{"formula": "GaRhZr", "sg": "P63/mmc", "xc": "OFR2", "unit cell volume (Z = 2) [Å³]": 96.67}